Calculated properties

With r2SCAN+U, we obtain for BaMnCrO<sub>6</sub> [P6<sub>3</sub>mc, no. 186] a D<sub>calc</sub> of 4.56 g/cm^3 and an E<sub>compound</sub> − E<sub>competing</sub> phases of 331 meV/atom.
With HSE, we obtain for RuSe<sub>2</sub> [C2/m, no. 12] a computed band gap E<sub>g</sub> of 0.31 eV. In experiments on RuSe2 (Pa-3), the optical gap is 1.0 eV (298 K).